Calculations on a H_{i} center in a-TiO2 with DFT-HSE06 (remark: this method failed its lab check; a learned potential made the glass; the carrier often lies away from the defect) yield a standard deviation of the (+1/0) charge transition level above the VBM across sites of 0.15 eV. With r2SCAN shifted to the HSE06 gap, we obtain for Rh3Sr2O8 (C2/m, monoclinic) a theoretical absorption edge offset above E_g of 0.05 eV, an E_onset (direct absorption, α = 10/μm) of 1.67 eV, an absorption coefficient at 589 nm from direct transitions of 45 per μm and an ideal PCE at 0.5 μm absorber thickness (direct transitions only) of 28.4 %. Calculations on Zn5Pd5Mg2 (C2/m, monoclinic) with DFT-r2SCAN yield a partial DOS of Pd 4d states at E_F per eV and Pd atom of 0.15 and a partial DOS of Zn 3d states at E_F per eV and Zn atom of 0.007. Calculations on Ga2PtRhLa (P4/nmm, tetragonal) with DFT-r2SCAN yield a platinum 5d occupation number per atom of 8.9, a barycentre of the filled part of the Pt 5d band referenced to the Fermi energy of -3.65 eV, a gallium 4s occupation number per atom of 1.2, a barycentre of the filled part of the Ga 4s band referenced to the Fermi energy of -6.90 eV, a gallium 4p occupation number per atom of 2.0 and a barycentre of the filled part of the Ga 4p band referenced to the Fermi energy of -3.17 eV. With DFT-r2SCAN, we obtain for KHC3O2 (P21/c, monoclinic) a K-projected ⟨ω_ph⟩ of 126 1/cm, a H-projected ⟨ω_ph⟩ of 1615 1/cm, a C-projected ⟨ω_ph⟩ of 883 1/cm and an O-projected ⟨ω_ph⟩ of 471 1/cm. With HSE06+D3(BJ), we obtain for 1T-TaS2 a theoretical VBM–CBM gap of 0.0 eV. With r2SCAN+rVV10, we obtain for Bi3Ca2Ba3 (P63/mcm, hexagonal) a ρ_calc of 5.97 g/cc, a ΔE vs. competing phases of 56 meV per atom, a crystal binding energy relative to isolated atoms of 3.41 eV atom⁻¹ and a total density of states (TDOS) at E_F of 0.01 per eV per atom. Calculations on La6GeSb2S3 (C2/m) with r2SCAN+rVV10 yield a partial DOS of S 3p states at E_F per eV and S atom of 0.048. With r2SCAN with HSE06's shift, we obtain for amorphous Zn66In29Si5 oxide (remark: a learned potential made the glass) a n(633 nm) of 2.088. With PET-OMat-S (machine-learned potential), we obtain for CrLiSe2 (R3m, rhombohedral) a Voigt–Reuss–Hill shear modulus of 12.77 GPa, an aggregate Young's modulus Y (VRH) of 35.20 GPa, a stiffness matrix element C11 of 95.12 GPa, a stiffness matrix element C12 of 30.47 GPa, a stiffness matrix element C13 of 22.57 GPa and a stiffness matrix element C33 of 93.36 GPa. Calculations on a Mg_{i} center in MgSeO3 (Pnma, orthorhombic) (at the defect's most favorable μ limit) with r2SCAN with HSE06 band edges (remark: further charges may be stable) yield a formation energy at the VBM for charge state +2 of 0.65 eV, a formation energy at the VBM for charge state +1 of 3.52 eV and a formation energy at the VBM for charge state 0 of 6.20 eV. Calculations on C6H12AgN2O8 (P-1) with HSE06+D3(BJ) yield a near-Fermi-level density of states (DOS, window half-width ≈ 0.4 eV) of 0.096 states/eV per atom. Calculations on SnIn5Sr5 (P-6m2, hexagonal) with DFT-r2SCAN yield a colour parameter L* of 81, a color coordinate a* of -3, a yellowness (b*) of 4 and a colour coordinate C* (CIELAB) of 5. With r2SCAN+rVV10, we obtain for Cs3HTe (Pm-3m, cubic) a tellurium 5p occupation number per atom of 5.3 and a barycentre of the filled part of the Te 5p band referenced to the valence band edge E_v of -0.44 eV. Calculations on GaY4SeS2 (P2/m, monoclinic) with DFT-r2SCAN yield a barycentre of the filled part of the Se 4p band referenced to the Fermi energy of -4.79 eV, a sulfur 3p occupation number per atom of 4.7 and a barycentre of the filled part of the S 3p band referenced to the Fermi energy of -5.17 eV. With r2SCAN+rVV10, we obtain for GaGe3Cl7 (C2/m) an electron effective mass m_n* (density of states) of 1.8 m_0, an electron effective density of states (Nc) at 300 K of 6.2e+19 per cm³, a ΔE to next CB of 0.42 eV, a hole mass of 1.1 m_0, a hole DOS effective mass of 2.1 m_0 and a valence-band effective DOS at 300 K of 7.6e+19 per cm³. Calculations on In2Rh4MgSc (P4/mmm, tetragonal) with DFT-r2SCAN yield a scandium 3d occupation number per atom of 1.7, a barycentre of the filled part of the Sc 3d band referenced to the Fermi energy of -2.49 eV, a rhodium 4d occupation number per atom of 8.5, a barycentre of the filled part of the Rh 4d band referenced to the Fermi energy of -2.21 eV, an indium 5s occupation number per atom of 1.2 and a barycentre of the filled part of the In 5s band referenced to the Fermi energy of -6.39 eV. With DD-RSH-CAM, we obtain for a Mg_{Al} center in calcium ferrite-type Al2MgO4 (4c site (0.06, 0.25, 0.38)) (remark: further charges may be stable) a (0/−1) defect level above the top of the valence band of 2.08 eV and a (0/−1) defect level below the bottom of the conduction band of 6.99 eV. With r2SCAN+U, we obtain for TiNpFeO6 (P42nm, tetragonal) a Fe spin moment magnitude (with SOC) of 3.53 Bohr magnetons and a Np spin moment magnitude (with SOC) of 1.07 Bohr magnetons. With r2SCAN+rVV10, we obtain for Se2Br (C2/m, monoclinic) a mean atomic volume of 28 Å3/atom. Calculations on a (100)-oriented surface of Pb2Se5 (P1, triclinic) (outermost layer 2 Se, subsurface Se, from the bulk band edges) with DFT-HSE06 yield an E_vac − E_CBM of 4.8 eV. With DFT-r2SCAN, we obtain for a random alloy of V0.5Fe0.5 (Im-3m) a formation enthalpy of 0.0 eV atom⁻¹. With r2SCAN+rVV10, we obtain for Hf2Sb2S7 (Imm2, orthorhombic) a theoretical VBM–CBM gap of 1.2 eV. Calculations on TaCo3In2 (P4/mmm) with DFT-r2SCAN yield a zz component of the Ta electric-field-gradient tensor in its principal axis system of 17.3 ×10²¹ V/m², an EFG asymmetry parameter η at the Ta site of 0.00, a magnitude of C_Q(Ta) of 1326 MHz, a maximum tantalum nuclear quadrupole resonance (NQR) frequency of 284 MHz, a zz component of the In electric-field-gradient tensor in its principal axis system of -4.67 ×10²¹ V/m² and an EFG asymmetry parameter η at the In site of 0.00.